Calculated properties

| Compound | Space group | Method | Result |
|---|---|---|---|
| Al6ZnCuLa2 | P4mm | LAK | unit cell volume (Z = 1) 203.9 Å³ |
| Sc2ZnCd | Fm-3m | DFT (LDA) | unit cell volume 300.8 Å³; number of formula units Z 4 |
| SrPd2In | P63/mmc | DFT-r2SCAN | unit cell volume (8 atoms) 189.7 Å³ |
| ZrGa2S4 | P3m1 | r2SCAN+rVV10 | unit cell volume (7 atoms) 156.5 Å³; volume per atom 22.36 Å³ |
| PuPdRbTe3 | P2_1/m | r2SCAN+rVV10 | unit cell volume (12 atoms) 412.7 Å³ |
| Ta4CuC | P2/m | DFT-r2SCAN | unit cell volume 1074 Å³; number of formula units Z 12 |
| HgMgSe2 | P3m1 | DFT-r2SCAN | unit cell volume 223.5 Å³; number of atoms in the cell 8; volume per atom 27.93 Å³ |
| LaH2I | P-3m1 | DFT (LDA) | unit cell volume (Z = 2) 156.0 Å³ |
| NaBO2 | R-3c | rev-vdW-DF2 | unit cell volume (hexagonal axes, Z = 18) 784.8 Å³ |
| Ni | - | DFT-PBE | unit cell volume 43.53 Å³; number of atoms in the cell 4 |
| SnCdRbCsTe4 | I222 | DFT-PBEsol | unit cell volume 584.8 Å³; number of formula units Z 2; volume per atom 36.55 Å³ |
| KRbCl2F2 | Cmcm | DFT-r2SCAN | unit cell volume 561.5 Å³; number of formula units Z 4 |
| InSc4B2N7 | Cm | DFT-PBE | unit cell volume (Z = 2) 331.5 Å³ |
| TaBiO4 | Cm | DFT-HSE06 | unit cell volume 183.7 Å³; number of formula units Z 2 |
| monoclinic SnK2Br6 | - | r2SCAN+rVV10 | unit cell volume 575.3 Å³; number of formula units Z 2 |
| KCu3S2 | C2/m | MS2 | unit cell volume (Z = 4) 419.8 Å³; volume per atom 17.49 Å³ |
| thortveitite-type Y2Si2O7 | - | r2SCAN+rVV10 | unit cell volume 284.6 Å³; number of atoms in the cell 22; volume per atom 12.94 Å³ |
| hexagonal diamond (C) | - | GFN1-xTB (tight binding) | unit cell volume 22.32 Å³; number of atoms in the cell 4 |
| V25O32 | P1 | r2SCAN+U | unit cell volume (Z = 1) 595.6 Å³; volume per atom 10.45 Å³ |
| Cu2IrLa4Si3HBr | R3m | DFT-r2SCAN | unit cell volume (hexagonal axes) 778.7 Å³; number of formula units Z 3 |
| B1 LiCl | - | MACE-MPA-0 (machine-learned potential) | unit cell volume 139.3 Å³; number of atoms in the cell 8 |
| BiLuLa3Sb3 | Amm2 | DFT-r2SCAN | unit cell volume 542.2 Å³; number of atoms in the cell 16 |
| AlIn2YO6 | R3 | DFT-r2SCAN | unit cell volume (hexagonal axes, 30 atoms) 361.5 Å³; volume per atom 12.05 Å³ |
| BaIrS2 | Cmcm | DFT-r2SCAN | unit cell volume (16 atoms) 398.3 Å³; volume per atom 24.89 Å³ |